Simulation summary

tetragonal AgHg2AlTe4 in I-42m, at a pressure of 1.5 GPa by HSEsol -> lowest optical phonon at the zone centre (negative if imaginary) 24.74 cm⁻¹
rhombohedral In7GaN5Sb3 in R3m by HSE06 -> calculated band gap 0.00 eV
monoclinic K2PdZnCdCl8 in Cm by rev-vdW-DF2 (remark: doubtful) -> hole mass (harmonic mean over directions) 3.685 m_e
Ti4Mn3Rh in P4/mmm by PBEsol+DMFT -> largest lasting moment of a d shell in the paramagnet 0.591 μB, largest instantaneous moment of a d shell 2.008 μB, mass enhancement of the quasiparticles 1.385
Ca2Mg3 in P4/mmm by r²SCAN -> mean Bader basin volume (Ca) 18.1 Å³, mean Bader basin volume (Mg) 37.0 Å³
Na3YbTa4O12 in Pm by r²SCAN -> mean Bader basin volume (Na) 8.1 Å³, mean Bader basin volume (Yb) 13.5 Å³, mean Bader basin volume (Ta) 9.3 Å³, mean Bader basin volume (O) 13.5 Å³
orthorhombic CaGeN2 in Pca21 by r²SCAN (remark: without LO-TO splitting) -> top optical phonon 799 cm⁻¹
L12 Fe3Ga in Pm-3m, (221) surface by r²SCAN -> work function 4.35 eV
monoclinic LiMoO2(PO4) in P21/c by r²SCAN -> vibrational free energy (50 K) 87 meV/atom, vibrational free energy (100 K) 86 meV/atom, vibrational free energy (200 K) 78 meV/atom, vibrational free energy (298 K) 65 meV/atom, vibrational free energy (600 K) -10 meV/atom, vibrational free energy (1000 K) -161 meV/atom
Al0.9375Ga0.0625As0.25P0.75/Al0.5625Ga0.4375P on GaP(001) by HSE06 + spin-orbit coupling -> electron barrier from the first layer into the second 0.230 eV, hole barrier from the first layer into the second 0.003 eV, calculated first layer's gap 1.978 eV, calculated second layer's gap 2.211 eV
GaCrO3 in C2/c by HSE06 -> calculated least direct gap 4.76 eV
hexagonal BaZn3ScGaO7 in P63mc, holes by HSE06 + spin-orbit coupling -> Seebeck coefficient at 300 K (doping 1e+18 per cm³) 746 μV/K, Seebeck coefficient at 300 K (doping 1e+19 per cm³) 548 μV/K, Seebeck coefficient at 300 K (doping 1e+20 per cm³) 350 μV/K, Seebeck coefficient at 300 K (doping 1e+21 per cm³) 155 μV/K
triclinic CuGeF6 in P-1 by r2SCAN and HSE06 -> static permittivity 5.4
NbP3O9 in Cc by r²SCAN -> hole mass (at 8° from c) 5.3 m_e, hole mass (at 8° from the normal to the bc plane) 14 m_e, hole mass (along b) 18 m_e
monoclinic Si3CO8 in C2 by r²SCAN (remark: without LO-TO splitting) -> top optical phonon 1229 cm⁻¹
cubic Ca2P in Fm-3m by r2SCAN+rVV10 -> mean Bader basin volume (Ca) 16.0 Å³, mean Bader basin volume (P) 46.2 Å³